Q: What does rigid-ion Morse (force field) give for O$_{8}$SiTiZr$_{2}$ (I-4m2)?
A: The volume of the conventional unit cell is 279.3 Å³ and the number of formula units Z is 2.

Task: estimate the PBEsol result for Ca$_{2}$Pd (I4/mmm).
Answer: conventional cell volume (Z = 2) 164.0 Å³ and volume per atom 27.33 Å³

Task: estimate the PBEsol result for CrRuTa$_{2}$ (Fm-3m).
Answer: volume of the conventional unit cell 238.5 Å³ and number of formula units Z 4

Task: estimate the PBE result for CoPd (R-3m).
Answer: conventional cell volume (hexagonal axes, 6 atoms) 80.47 Å³ and volume per atom 13.41 Å³

Q: What does r2SCAN give for Ga$_{2}$N$_{3}$Re (Pmc2$_{1}$)?
A: The conventional cell volume (24 atoms) is 271.2 Å³.

Q: What does MACE-MPA-0 (machine-learned potential) give for InSe$_{4}$Ta (Cmmm)?
A: The cell volume V is 317.4 Å³ and the number of formula units Z is 2.

Q: What does r2SCAN give for BeMnTa (Imma)?
A: The cell volume V (Z = 4) is 152.6 Å³ and the volume per atom is 12.72 Å³.

Q: What does r2SCAN+rVV10 give for CoPaSe$_{3}$Tl (Cmcm)?
A: The volume of the conventional unit cell (Z = 4) is 604.3 Å³ and the volume per atom is 25.18 Å³.

Task: estimate the PBEsol result for Cs4HfZrBr12 (R-3m).
Answer: cell volume (hexagonal axes) 1886 Å³, number of formula units Z 3 and volume per atom 34.92 Å³

Task: estimate the LDA result for HgLi$_{2}$Mg (Fm-3m).
Answer: unit cell volume 263.9 Å³ and number of formula units Z 4

Task: estimate the PBEsol result for MoSi3C4 (P3m1).
Answer: unit cell volume 87.57 Å³ and number of atoms in the cell 8

Q: What does r2SCAN give for Co$_{3}$Ga$_{3}$O$_{8}$ (R-3m)?
A: The unit-cell volume (hexagonal axes, Z = 3) is 423.8 Å³.

Task: estimate the MACE-MPA-0 (machine-learned potential) result for GeNiPtSi (Pmn2$_{1}$).
Answer: unit cell volume (8 atoms) 117.0 Å³

Q: What does SevenNet-l3i5 (machine-learned potential) give for Co$_{10}$Fe$_{3}$Ni (P3m1)?
A: The unit cell volume is 145.2 Å³, the number of atoms in the cell is 14 and the volume per atom is 10.37 Å³.

Task: estimate the PBE result for Ni4AgAuSn2 (P4/mmm).
Answer: unit cell volume (Z = 1) 119.0 Å³

Q: What does HSE06 give for PtRu (Pm-3m)?
A: The volume of the conventional unit cell is 29.00 Å³ and the number of formula units Z is 1.

Q: What does MACE-MPA-0 (machine-learned potential) give for RbAlO2 (I-42d)?
A: The unit cell volume (Z = 4) is 257.9 Å³.

Q: What does WC give for L12 AuCu$_{3}$?
A: The cell volume is 51.22 Å³, the number of atoms in the cell is 4 and the volume per atom is 12.80 Å³.

Task: estimate the r2SCAN result for N$_{8}$Sr$_{3}$Th$_{3}$U (R-3m).
Answer: cell volume V (hexagonal axes) 841.5 Å³, number of atoms in the cell 45 and volume per atom 18.70 Å³

Task: estimate the OFR2 result for Al$_{2}$CNY$_{6}$ (P4/mmm).
Answer: unit-cell volume (Z = 1) 220.6 Å³

Q: What does PBE give for C15 MgZn$_{2}$ (Fd-3m)?
A: The unit cell volume is 401.7 Å³ and the number of atoms in the cell is 24.

Task: estimate the EAM (force field) result for Mo6PtAl (Pm-3).
Answer: unit cell volume (Z = 1) 129.8 Å³ and volume per atom 16.23 Å³

Task: estimate the r2SCAN+rVV10 result for Al$_{8}$As$_{15}$In$_{8}$Sb (P222$_{1}$).
Answer: cell volume 1636 Å³, number of formula units Z 2 and volume per atom 25.57 Å³

Task: estimate the SOGGA11 result for Fe$_{5}$Pb (P-3m1).
Answer: unit cell volume 85.99 Å³, number of formula units Z 1 and volume per atom 14.33 Å³

Q: What does HISS give for B$_{2}$CrRe (Amm2)?
A: The cell volume (8 atoms) is 71.07 Å³.

Q: What does MACE-MPA-0 (machine-learned potential) give for indium monoselenide (InSe) (Pnnm)?
A: The cell volume V (8 atoms) is 230.0 Å³.

Task: estimate the r2SCAN result for Be$_{2}$IrPd (Fm-3m).
Answer: unit-cell volume 174.1 Å³ and number of atoms in the cell 16

Q: What does LDA give for Al$_{2}$In$_{2}$P$_{3}$Sb (Pm)?
A: The cell volume V is 194.6 Å³ and the number of formula units Z is 1.

Task: estimate the r2SCAN result for boron nitride (BN) (P6$_{3}$/mmc).
Answer: conventional cell volume (4 atoms) 37.28 Å³ and volume per atom 9.320 Å³

Task: estimate the N12 result for CuSc2AsS2 (I-4m2).
Answer: conventional cell volume 268.5 Å³ and number of formula units Z 2

Task: estimate the r2SCAN-L result for Al$_{2}$BGaSb$_{4}$ (P3m1).
Answer: unit-cell volume 211.8 Å³, number of formula units Z 1 and volume per atom 26.48 Å³

Task: estimate the PBE result for BBe$_{2}$F$_{2}$O$_{3}$Tl (R32).
Answer: cell volume (hexagonal axes, Z = 3) 355.5 Å³